As measured, PtBr2 (phase not stated) has a density of 6.652 g/cm³.
Q: What does rev-vdW-DF2 give for PtBr2 (C2/m)?
A: The crystallographic density Dx is 7.14 g/cm^3.

Q: What does PBE give for Sr2CoO3Br (P4/nmm)?
A: The formation enthalpy is -2.03 eV atom⁻¹.

Q: What does r2SCAN give for Mg2RuH6 (Fm-3m)?
A: The magnetization M is 0.00 μB/atom.

Q: What does r2SCAN give for BaAl2Sb2O7 (R32)?
A: The magnetization M is 0.00 μB/atom.

Task: estimate the PBE force theorem result for MnFeAs (P-62m) (transition: Curie).
Answer: Curie-Weiss temperature ΘCW from force-theorem exchange parameters 982 K, spin-wave bandwidth (magnetic force theorem) 388 meV and force-theorem spin wave stiffness coefficient 381 meV Å²

Q: What does r2SCAN give for Si: the Si(001) surface with 2 P and 2 H added, structure fa1320?
A: The net change in energy since the start is 0.20 eV.

Q: What does r2SCAN give for SrMg5 (P6/mmm)?
A: The V/N is 27.9 Å³/atom.

Task: estimate the PBE result for CaCdC2O6 (R-3).
Answer: computed electronic band gap 3.43 eV

Q: What does r2SCAN give for NaCdPb (Pnma)?
A: The V/N is 27.7 Å³/atom.

Q: What does RPBE give for substitutional Ti on the In site (TiIn) in CuInF4 (C2/m) (1 in every 5 substituted) (remark: doubtful: the moment doesn't fit the electron count, so bands are partly filled on this k-mesh)?
A: The total spin magnetic moment of the cell is 0.559 Bohr magnetons and the largest on-site spin moment is 0.573 Bohr magnetons.

Task: estimate the r2SCAN result for a sheet of BN (-2.4% uniaxial strain along a shortest lattice vector).
Answer: CBM depth below vacuum 0.80 eV

Task: estimate the r2SCAN result for Mn2SiN3 (Cc).
Answer: crystallographic density Dx 4.62 g/cm^3, E_coh per atom 5.06 eV atom⁻¹ and DOS at the Fermi level 0.167 per eV per atom

Task: estimate the r²SCAN+rVV10, averaged at 300 K result for In3SBr7 (P3m1).
Answer: direction-averaged hole mass 4.58 m₀

Q: What does PBE+D3(BJ) give for Ti2S3Se (P3m1)?
A: The formation enthalpy is -1.36 eV atom⁻¹.

Measurements on unstrained AlAs (cubic, F-43m) find an electron mobility of 180 cm²/(V s) (300 K). Measurements on unstrained AlAs (zincblende, F-43m) find a hole mobility of 100 cm²/(V s).
Task: estimate the PBEsol on HSE06 bands+SOC result for zinc-blende AlAs (F-43m) (-1% uniaxial strain along [001]).
Answer: 300 K electron mobility averaged over x, y and z 522.8 cm2/V·s, longitudinal electron mobility (parallel to stress, 300 K) 269.2 cm2/V·s, electron mobility μe at 300 K averaged over directions normal to the stress axis 649.5 cm2/V·s, μh (300 K, directional average) 220.1 cm2/V·s, μh along the stress axis at 300 K 257.5 cm2/V·s and average hole mobility perpendicular to the stress at 300 K 201.4 cm2/V·s

Task: estimate the HSE06 result for Ba3Y2O6 (I4/mmm).
Answer: computed direct gap Eg^dir 3.99 eV

When Li2CN2 (I4/mmm) is measured, the density is 1.51 g/cm³ (tetragonal).
Q: What does HSE06 give for Li2CN2 (I4/mmm)?
A: The computed direct gap Eg^dir is 4.87 eV, the crystallographic density Dx is 1.54 g/cm^3 and the formation energy with respect to competing phases is -326 meV atom⁻¹.

Q: What does r2SCAN give for MgAgGa (Pnma)?
A: The bulk modulus B0 is 69 GPa.

Task: estimate the r2SCAN result for DyNiPt3Al5 (Cm).
Answer: crystallographic density Dx 9.92 g/cm^3, formation energy with respect to competing phases 157 meV atom⁻¹ and DOS at the Fermi level 0.15 per eV per atom

Q: What does PBEsol give for Hf2Ge (I4/mcm) (+2.4% biaxial strain in the (001) plane)?
A: The lattice strain perpendicular to the (001) planes is -1.225 %.

Task: estimate the PBE result for MgCd3Te4 (Amm2) (remark: doubtful).
Answer: static εr 11.1

Task: estimate the HSE06 result for BiSbTeS2 (P2_1/c).
Answer: computed direct gap Eg^dir 1.59 eV

Q: What does HSE06 give for tetragonal KCdF3?
A: The computed direct gap Eg^dir is 5.34 eV.

Q: What does VASP (HSE06 on PBE+U geometries) give for Sr in 10 nm of Ga17In19N36?
A: The trap energy measured from the top of the valence band is 0.8015 eV, the log10(τ_SRH) is -9.50 s and the log₁₀ η_int at 10 A/cm² is -2.43 %.